DFT results

| Formula | Space group | Case | Theory | Remark | Result |
|---|---|---|---|---|---|
| SrYNi2P2 | P-3m1 | - | r2SCAN | - | λ_dip (reflectance) 410 nm; R at the reflectance dip 24 % |
| Ag2SiSe3 | Imm2 | - | r2SCAN-L | doubtful: it includes the strain energy of another functional's geometry | formation energy per atom -0.25 eV/atom |
| ReNiB2 | Amm2 | - | MACE-MPA-0 (machine-learned potential) | doubtful: it relaxed to a cell whose proportions differ from the given one's by over 8% | G_VRH 84.26 GPa; Young's modulus (Voigt–Reuss–Hill average) 228.2 GPa; ν_VRH 0.354; longitudinal wave velocity of the polycrystalline aggregate 5.495 km s⁻¹; polycrystalline shear wave velocity 2.613 km s⁻¹; Debye temperature from elastic constants 421.2 K |
| Ba3Tb2O5Cl2 | I4/mmm | electrons | r2SCAN+SOC | - | S at carrier concentration 1e+18 cm⁻³ and T = 300 K -452 uV/K; S at carrier concentration 1e+19 cm⁻³ and T = 300 K -258 uV/K; S at carrier concentration 1e+20 cm⁻³ and T = 300 K -97 uV/K; S at carrier concentration 1e+21 cm⁻³ and T = 300 K -26 uV/K |
| CuPtO2 | Pmna | - | r2SCAN | - | square root of the per-axis mean-square displacement (MSD) of Cu at 298 K 0.078 Å; square root of the per-axis mean-square displacement (MSD) of Pt at 298 K 0.061 Å; square root of the per-axis mean-square displacement (MSD) of O at 298 K 0.073 Å |
| a-TiO2-SiO2-Nb2O5 (40 mol% SiO2 and 17.6 mol% Nb2O5, balance TiO2) | - | - | r2SCAN+rVV10 | a learned potential made the glass | density ρ 3.400 g/cm³; E 80.938 GPa; cation coordination number (mean) 4.852; average distance between bonded atoms 1.828 Å; energy of formation -3.009 eV/atom |
| CaAu5/BAs(110) Schottky contact | - | - | r2SCAN | - | specific interface energy γi 0.66 J/m2 |
| RbK2ScCl6 | R-3 | +0.5% strain applied along the [11-20] axis | r2SCAN+D3(BJ) | - | volume 31.3 Å³ per atom |